{"formula": "orthorhombic CaPd2Al", "sg": "#59", "xc": "PET-OMat-S (machine-learned potential)", "bulk modulus K [GPa]": 50}